Calculated properties

crystal & space group & system & method & remark & result \\
\hline
SrVO3 & P21/m & at 600 K & r²SCAN+U & - & median free path (heat carriers) 12 nm; median speed (heat carriers) 3.0 km/s; median lifetime (heat carriers) 3.4 ps \\
ordered Sr0.75Ca0.25S & Cmmm & - & r2SCAN & - & magnetic moment 0.0 μB per atom \\
Fe62Zr20P18 glass & - & - & r2SCAN & a learned potential made the glass & harmonic heat capacity (500 K) 0.413 J/(g K); harmonic heat capacity (600 K) 0.417 J/(g K) \\
Nd3NiGaS7 & P63 & - & r2SCAN & - & volume 22 Å³ per atom \\
ZnNiTi & P-62m & - & r2SCAN & - & electrons per atom (filled shells, Ti 3d) 3.1; band centre from the Fermi level (filled shells, Ti 3d) -1.84 eV; electrons per atom (filled shells, Ni 3d) 8.9; band centre from the Fermi level (filled shells, Ni 3d) -2.24 eV; electrons per atom (filled shells, Zn 3d) 9.9; band centre from the Fermi level (filled shells, Zn 3d) -7.25 eV \\
TiMn2Te6 & C2/m & temperature: 300 K & r²SCAN+rVV10 & - & frequency below which heat is carried (50%) 33 cm-1; frequency below which heat is carried (90%) 72 cm-1 \\
ordered Ga0.5Al0.5Sb & R3m & - & HSE06 & - & calculated least direct gap 1.05 eV; calculated band gap with spin-orbit coupling 0.82 eV \\
cesium tetrabromomanganate (Cs2MnBr4) & Pnma & (1 0 0) surface, Cs-terminated, with Br and Cs beneath, from the bulk band edges & HSE06 & - & surface ionization energy 5.7 eV \\
scheelite-type BaWO4 & I41/a & Sm on Ba's site & HSE06 & further charges may be stable; 4f levels left out & transition level above valence band (+1/0) 5.39 eV; transition level below conduction band (+1/0) 0.93 eV \\
Sn4Ca3SrO12 & Pm & - & r2SCAN & - & electron Frohlich coupling 1.83; electron polaron binding 118 meV; electron polaron mass 0.57 m_e; hole Frohlich coupling 5.32; hole polaron binding 361 meV; mean longitudinal polar phonon 63 meV \\
La4O & Pm-3m & -0.8% biaxial strain in the (110) plane & PBEsol & - & lowest optical phonon at the zone centre (negative if imaginary) 77.72 cm⁻¹ \\
PtCoY2C & P4/mmm & - & PBEsol+DMFT & - & largest lasting moment of a d shell in the paramagnet 0.226 μB; largest instantaneous moment of a d shell 1.487 μB; mass enhancement of the quasiparticles 1.222 \\
Am3YN4 & Cmmm & - & r2SCAN & - & sizes of spin moments (with spin-orbit coupling, Am) 5.33 μB; sizes of spin moments (with spin-orbit coupling, N) 0.25 μB; net spin moment (with spin-orbit coupling) 17.47 μB per formula unit \\
Al2Te5 & I4/m & - & PBEsol & - & static dielectric constant 21 \\
Ca5N2S2 & C2/m & at 600 K & r2SCAN & - & lattice thermal conductivity 2.2 W/(m K); isotopically pure lattice thermal conductivity 2.2 W/(m K); lattice thermal conductivity in 100 nm grains 1.8 W/(m K); lattice thermal diffusivity 1.1 mm²/s; isochoric heat capacity 1.94 MJ/(m³ K); heat capacity weighted anharmonic linewidth percent of frequency 7.6 \\
CaLaNiRh & Amm2 & - & r2SCAN & - & absorption of a small sphere in water (400 to 700 nm) 15 μm²/μm³; absorption of a small sphere in water (700 to 1350 nm) 5.1 μm²/μm³ \\
MoTiN & P31m & - & PET-OMat-S (machine-learned potential) & - & volume 12 Å³ per atom \\
In2Se2S & R3m & - & r²SCAN+rVV10 & - & formation energy -0.7 eV per atom \\
SnCuYS3 & Pnma & - & r2SCAN & - & nearest neighbours (Cu–S) 2.29 Å; nearest neighbours (Y–S) 2.68 Å; nearest neighbours (Sn–S) 2.95 Å \\
Y2Ni2Zn & Immm & +0.75% shear strain between [100] and [010] & PBEsol & - & density of states within about 0.2 eV of the Fermi level 0.684 states/eV per atom; energy relative to the unstrained cell 0.168 meV/atom; shear stress 0.396 GPa \\
HgMgTe (Hg fraction 0.5)/CdSTe (Te fraction 0.8125) heterostructure, (001) orientation, at the in-plane lattice constant of CdS0.1875Te0.8125 & - & - & HSE06+SOC & - & electron barrier from the first layer into the second -0.0520 eV; hole barrier from the first layer into the second 0.0612 eV; calculated first layer's gap 1.18 eV; calculated second layer's gap 1.19 eV \\
La2MgPt6B & R-3m & - & r2SCAN & - & colour CIELAB (L*) 77; colour CIELAB (a*) -2; colour CIELAB (b*) 2; colour CIELAB (C*) 3 \\
fluorite calcium difluoride & - & defect pair of La replacing Ca and a Ca vacancy & r2SCAN & - & binding energy (positive if they attract) (La_Ca(+1) + v_Ca(-1) → La_Ca–v_Ca(0)) 0.71 eV; binding energy (positive if they attract) (La_Ca(+1) + v_Ca(-2) → La_Ca–v_Ca(-1)) 1.19 eV \\
PtCr2WC & P4/mmm & - & MACE-MPA-0 (machine-learned potential) & - & bulk modulus 275 GPa \\